With r2SCAN+rVV10 with HSE06 band edges, we obtain for the LaOCl(001) [P4/nmm]/BaSnO3(100) [Pm-3m] heterojunction, coincidence cell 2 a valence offset (film less substrate) of -1.45 eV and a conduction offset (film less substrate) of 1.56 eV.
With r2SCAN+U, we obtain for InCrF5 (Immm) (remark: has imaginary modes) a most imaginary phonon frequency of -181 cm-1, a highest phonon frequency of 704 cm-1 and a highest longitudinal phonon frequency at gamma of 704 cm-1.
With r2SCAN+rVV10, we obtain for YMnIr (Pnma) a calculated band gap of 0.00 eV.
Calculations on BiTaCl8(0 1 0) surface (C2/c) with r2SCAN+rVV10 yield a surface energy of 0.08 J/m².